Computed values

Crystal & Symmetry & Case & Method & Surface electron affinity [eV] \\
\hline
CsSb2F7 & C2/c & (11-1) surface, ending in F over F, from the bulk band edges & HSE06 & 1.94 \\
chalcopyrite CdGeAs2 & I-42d & (110) surface, ending in As over CdGe, from the bulk band edges & HSE06 & 4.58 \\